Calculated properties

With r²SCAN, we obtain for the (11-20) surface of BaPt5 in P6/mmm a workfunction of 4.23 eV.